| Formula | Space group | Method | Result |
|---|---|---|---|
| thorium zirconium oxide (ThZr2O6) | C2/m | r²SCAN | unit cell volume 264.8 Å³; number of atoms in the cell 18 |
| Pr3UO6Cl3 | P63/m | r²SCAN | unit cell volume (Z = 2) 434.5 Å³ |
| Be2Zn5S5Te2 | R3m | r2SCANh+SOC | volume of the unit cell (hexagonal axes, Z = 3) 863.4 Å³; volume per atom 20.56 Å³ |
| pyrochlore Y2Mn2O7 | - | r²SCAN | unit cell volume (88 atoms) 969.8 Å³ |
| strontium copper phosphide (SrCu2P4) | I4/mmm | r²SCAN | unit-cell volume (14 atoms) 257.9 Å³ |
| calcium cadmium iodide (CaCd3I8) | R-3m | r2SCAN+rVV10 | cell volume (hexagonal axes, 36 atoms) 1335 Å³ |
| La2Pt3ZnSn4 intermetallic | P-4m2 | GGA-PBEsol | cell volume V (10 atoms) 222.4 Å³ |
| Sr4Ta4O13(O2) | Cm | r2SCAN+rVV10 | unit-cell volume 617.3 Å³; number of formula units Z 2; volume per atom 13.42 Å³ |
| V2Pd intermetallic | Fmmm | GGA-PBEsol | volume of the conventional unit cell 161.8 Å³; number of formula units Z 4 |
| tantalum niobium sulfide (TaNbS4) | P-6m2 | r2SCAN+rVV10 | unit-cell volume 118.7 Å³; number of formula units Z 1; volume per atom 19.79 Å³ |
| SrCaMnTiO6 | Pma2 | r2SCAN+U | volume of the unit cell 223.0 Å³; number of formula units Z 2 |
| BaCa2MgSi2O8 | P-3m1 | rigid-ion Morse (force field) | cell volume 177.9 Å³; number of formula units Z 1 |
| MnFeRhGe | F-43m | mBEEF | conventional cell volume (Z = 4) 200.7 Å³; volume per atom 12.54 Å³ |
| VNb2Mn3 | I4/mmm | r²SCAN | unit-cell volume (24 atoms) 320.9 Å³ |
| scandium indium aluminum oxide (ScIn2AlO6) | R3 | r²SCAN | volume of the unit cell (hexagonal axes, Z = 3) 339.6 Å³ |
| NbSiC2 | P63mc | MACE-MPA-0 (machine-learned potential) | unit-cell volume (8 atoms) 101.2 Å³ |
| TaReSi | P-62m | TPSS | cell volume (Z = 3) 132.9 Å³; volume per atom 14.77 Å³ |
| rock-salt LiCl | Fm-3m | PET-OMat-S (machine-learned potential) | unit cell volume 136.0 Å³; number of formula units Z 4; volume per atom 17.00 Å³ |
| karelianite (V2O3) | - | GGA-PBE | volume of the unit cell (hexagonal axes) 296.1 Å³; number of formula units Z 6; volume per atom 9.870 Å³ |
| hexagonal La2O2S | P-3m1 | optB86b-vdW | cell volume V 97.80 Å³; number of formula units Z 1 |
| TaNi6Sb | P4/mmm | HSE | volume of the conventional unit cell 98.09 Å³; number of atoms in the cell 8 |
| ZnAl2SiO6 | P-3m1 | MACE-MPA-0+D3(BJ) (machine-learned potential) | unit cell volume 101.6 Å³; number of atoms in the cell 10 |
| zinc oxide (ZnO) | F-43m | GGA-PBE | conventional cell volume 98.57 Å³; number of formula units Z 4 |
| NbPO5 | P4/nmm | r²SCAN | unit cell volume (14 atoms) 169.9 Å³ |
| AgAsO3 | R-3 | r²SCAN | conventional cell volume (hexagonal axes) 357.6 Å³; number of atoms in the cell 30; volume per atom 11.92 Å³ |
| nickel rhodium germanide (Ni3Rh4Ge) | I4/mmm | r²SCAN | conventional cell volume (16 atoms) 204.3 Å³ |
| GeP4S7 | P-3m1 | rev-vdW-DF2 | unit cell volume (12 atoms) 219.9 Å³ |
| RuPtAgAl intermetallic | F-43m | PET-OMat-S (machine-learned potential) | unit cell volume 247.0 Å³; number of atoms in the cell 16; volume per atom 15.44 Å³ |
| A15 V3Sn | Pm-3n | PET-OMat-S (machine-learned potential) | cell volume V 122.3 Å³; number of formula units Z 2 |
| Rh7Ir2 | P-31m | r²SCAN | conventional cell volume (Z = 1) 124.4 Å³; volume per atom 13.82 Å³ |
| cesium yttrium chromium chloride (CsYCrCl6) | C2 | r2SCAN+U+rVV10 | unit cell volume 594.2 Å³; number of atoms in the cell 18 |
| KNS3 | R3m | GGA-PBEsol | conventional cell volume (hexagonal axes) 337.8 Å³; number of atoms in the cell 15; volume per atom 22.52 Å³ |